DFT results

Crystal  Space group  Case  Method  Remark  Result
TaPt9Ga2  P4/mmm  -  r2SCAN  -  bare conduction-electron plasma energy E_p 2.78 eV; solar absorptivity of the opaque material 42 %; T_lum (film thickness 10 nm) 10 %; bandwidth of hyperbolic dispersion 0.00 eV; mean imaginary dielectric constant ε₂ due to interband transitions at wavelengths of 800 to 2500 nm 28
Fr2In2As2O  C2/m  -  r²SCAN+rVV10  -  In 5s PDOS per atom integrated over occupied states 1.0; mean energy of the filled indium 5s states measured from the valence band edge -5.21 eV; In 5p PDOS per atom integrated over occupied states 1.5; mean energy of the filled indium 5p states measured from the valence band edge -4.06 eV; As 4s PDOS per atom integrated over occupied states 1.6; mean energy of the filled arsenic 4s states measured from the valence band edge -9.56 eV
PtAuTe3  P2_1/m  -  r²SCAN+rVV10  -  calculated band gap 0.00 eV
Ag6Te2Se  C2/m  -  HSE06  -  calculated band gap 0.00 eV
Rb3Ge2I7  I4/mmm  -  r²SCAN+rVV10  -  NN Ge–I separation 2.91 Å; NN Rb–I separation 3.62 Å
ordered AsSbSe0.5S0.5Te2  P2/m  -  SCAN0  -  calculated E_g (direct) 0.831 eV
LaIr4In6  I-42m  -  r2SCAN  -  incompressibility 121 GPa
ordered In0.4Al0.6As0.6Sb0.4  Imm2  -  r2SCAN  -  directional harmonic mean hole mass ⟨1/m_h*⟩⁻¹ 0.172 mₑ
NaZnFe2(PO4)3  P2_12_12_1  -  r²SCAN+U  -  paramagnetic Curie–Weiss temperature -64 K
Cr2Ta2O11  R-3m  -  r²SCAN+rVV10  -  volumetric mass density 5.08 g/cm³; E_hull (compound itself excluded from the hull) -8 meV/atom; E_coh 6.08 eV atom⁻¹
NaPb2AlF8  P-1  -  r²SCAN shifted to the HSE06 gap + spin-orbit coupling  -  refractive index at 589 nm in a direction 23° from the a axis 1.61; 589 nm refractive index along an indicatrix axis inclined at 28° to b 1.63; n(589 nm) nearly ⊥ ab 1.67
PrCu3Ru4O12  Im-3  (1 0 0) facet, outermost layer PrCu2O4 (out of PrCu3O4), subsurface 2 O  r2SCAN  -  vacuum work function 4.07 eV
Tl2B4O5(OH)4·H2O  P-1  -  r2SCAN  -  energy above the convex hull 5 meV/atom; E_coh 4.99 eV atom⁻¹; volumetric mass density 4.31 g/cm³; formation enthalpy with spin-orbit coupling -1.734 eV atom⁻¹
potassium tetraselenoantimonate (K3SbSe4)  R3c  at 300 K  r²SCAN+rVV10  -  frequency below which phonons contribute 50% of κ_L 35 cm^-1; frequency below which phonons contribute 90% of κ_L 112 cm^-1
Cs2ReI6  Fm-3m  -  r²SCAN+rVV10  -  mean Bader charge on cesium atoms 0.83 e; mean Bader charge on rhenium atoms 1.03 e; mean Bader charge on iodine atoms -0.45 e
perovskite YGaO3  Pnma  Cr on Ga's site  r²SCAN with HSE06 band edges  Its formation energy is below zero at every Fermi level, so either the crystal takes up this defect in bulk, or a competing phase that would limit it isn't listed  FWHM at room temperature of the luminescence from electron capture by a centre of charge +1 0.64 eV